1. Ag<sub>2</sub>SrGeS<sub>4</sub> [I222, No. 23]: HSE06 + spin-orbit coupling undoped Seebeck coefficient with scattering by density of states (900 K) -429 μV/K
2. Cr<sub>2</sub>Ba<sub>3</sub>S<sub>6</sub> [R-3c, No. 167], temperature: 600 K: r2SCAN lattice thermal conductivity within one 100 nm grain (a) 0.77 W/(m K), lattice thermal conductivity within one 100 nm grain (b) 0.77 W/(m K), lattice thermal conductivity within one 100 nm grain (c) 1.5 W/(m K)
3. Sr2PaO4 [Pbam]: HSE06 calculated least direct gap 1.16 eV
4. Mg2CdSe3 [Cc]: r²SCAN and r²SCAN+rVV10 (remark: signs depend on the cell's orientation) electrons' part of the Pockels coefficient (r33) 1.84 pm/V, electrons' part of the Pockels coefficient (r21) 1.28 pm/V, electrons' part of the Pockels coefficient (r62) 1.28 pm/V, electrons' part of the Pockels coefficient (r11) -1.26 pm/V, electrons' part of the Pockels coefficient (r23) -0.91 pm/V, electrons' part of the Pockels coefficient (r42) -0.91 pm/V
5. InAu<sub>4</sub>Pd<sub>4</sub> [I4/mmm, No. 139]: r2SCAN shear modulus 36.5 GPa, Young's modulus 102 GPa, Poisson ratio 0.39, density 14.8 g/cm³, hydrostatic bulk modulus 160 GPa, universal anisotropy index 1.4
6. Fe<sub>20</sub>Nb<sub>3</sub>B<sub>6</sub> [Fm-3m, No. 225], (110) face: r2SCAN surface energy 2.69 J/m2
7. tetragonal BiOCl [P4/nmm], Cl on O's site, in the growth that favours it most: r²SCAN+rVV10 with HSE06 band edges formation energy with Fermi level at valence band top (charge +1) -0.75 eV, formation energy with Fermi level at valence band top (charge 0) 2.83 eV, formation energy with Fermi level at valence band top (charge -1) 6.76 eV
8. NbHf [Imma, No. 74]: r2SCAN mean Bader basin volume (Hf) 18.3 Å³, mean Bader basin volume (Nb) 21.8 Å³
9. Cu<sub>4</sub>Pd<sub>4</sub>La<sub>3</sub> [Immm, No. 71]: r2SCAN permittivity at 633 nm (ε1) -0.52, permittivity at 633 nm (ε2) 17
10. MnV<sub>2</sub> [I4/mmm, No. 139], under biaxial strain of -0.5% in the (110) plane: HSE06 volume 11.9 Å³/atom
11. Al<sub>2</sub>Ga<sub>2</sub>Eu [I4/mmm, No. 139]: r2SCAN electrons per atom (filled shells, Eu 5d) 1.7, band centre from the Fermi level (filled shells, Eu 5d) -3.30 eV, electrons per atom (filled shells, Eu 4f) 6.8, band centre from the Fermi level (filled shells, Eu 4f) -0.61 eV, electrons per atom (filled shells, Ga 4s) 1.0, band centre from the Fermi level (filled shells, Ga 4s) -7.37 eV
12. RhZrSc<sub>2</sub> [P4/mmm, No. 123]: r2SCAN absorption of a small sphere in water (400 to 700 nm) 19 μm²/μm³, absorption of a small sphere in water (700 to 1350 nm) 6.2 μm²/μm³